formula & symmetry & theory & result \\
\hline
Al6 As1 N3 P2 & No. 156 & MACE-MPA-0 (machine-learned potential) & unit cell volume (12 atoms) 185.7 Å³ \\
sylvanite AgAuTe₄ & - & vdW-DF-cx & unit-cell volume (12 atoms) 324.8 Å³; volume per atom 27.07 Å³ \\
Al1 Bi3 O6 & No. 146 & DFT (PBE) & unit-cell volume (hexagonal axes) 438.8 Å³; number of formula units Z 3 \\
I3 Na1 O8 & No. 81 & vdW-DF & cell volume (24 atoms) 407.9 Å³ \\
Au2 Ba1 F4 & No. 123 & r2SCAN+rVV10 & volume of the unit cell (7 atoms) 131.2 Å³; volume per atom 18.74 Å³ \\
AgCuSe & C2/m & r2SCAN meta-GGA & unit cell volume 239.8 Å³; number of atoms in the cell 12 \\
Ag1 Mo1 S4 Ta1 & No. 10 & r2SCAN+rVV10 & unit-cell volume 257.5 Å³; number of formula units Z 2; volume per atom 18.39 Å³ \\
SrCaCd4P4 & C2/m & PET-OMAD-S (machine-learned potential) & volume of the conventional unit cell 448.2 Å³; number of formula units Z 2 \\
Cr1 F6 Ra1 & No. 12 & r2SCAN+U & unit-cell volume 235.5 Å³; number of atoms in the cell 16 \\
N4 V5 & No. 87 & r2SCAN meta-GGA & conventional cell volume 170.5 Å³; number of formula units Z 2 \\
Mn6Fe7 & R3m & r2SCAN meta-GGA & unit cell volume (hexagonal axes) 498.0 Å³; number of atoms in the cell 39; volume per atom 12.77 Å³ \\
Mo1 Sc2 Si2 & No. 71 & r2SCAN meta-GGA & cell volume V 173.4 Å³; number of formula units Z 2; volume per atom 17.34 Å³ \\
AlScN2 & C2/m & PET-MAD-S 1.6+D3(BJ) (machine-learned potential) & unit cell volume 155.4 Å³; number of atoms in the cell 16 \\
Ag2Ga5Al4 & C2/m & r2SCAN meta-GGA & cell volume 385.7 Å³; number of atoms in the cell 22 \\
Mo1 Ta4 V1 & No. 139 & DFT (PBEsol) & unit cell volume (Z = 4) 395.7 Å³; volume per atom 16.49 Å³ \\
Si2 Ta1 V1 & No. 71 & DFT (PBEsol) & volume of the conventional unit cell 112.3 Å³; number of atoms in the cell 8 \\
MgHf4MoN6 & C2/m & r2SCAN meta-GGA & volume of the conventional unit cell 267.1 Å³; number of formula units Z 2; volume per atom 11.13 Å³ \\
N6 Na1 Zr4 & No. 63 & r2SCAN meta-GGA & unit cell volume (44 atoms) 584.3 Å³; volume per atom 13.28 Å³ \\
CoNi2CuAl4 & Pmmm & PET-OMat-S (machine-learned potential) & cell volume V (Z = 1) 97.67 Å³ \\
Co1 Cu1 K3 O4 & No. 2 & r2SCAN meta-GGA & unit cell volume 341.1 Å³; number of formula units Z 2; volume per atom 18.95 Å³ \\
Ba2 Na1 Sr1 & No. 47 & r2SCAN meta-GGA & cell volume (4 atoms) 228.1 Å³; volume per atom 57.03 Å³ \\
Mo4 Ti3 & No. 139 & HSE06 hybrid DFT & cell volume V 221.9 Å³; number of atoms in the cell 14; volume per atom 15.85 Å³ \\
Ag4 Al1 Ta1 & No. 216 & r2SCAN meta-GGA & cell volume 425.1 Å³; number of atoms in the cell 24; volume per atom 17.71 Å³ \\
Si6GeSn5 & P3m1 & r2SCAN meta-GGA & unit cell volume (12 atoms) 314.2 Å³ \\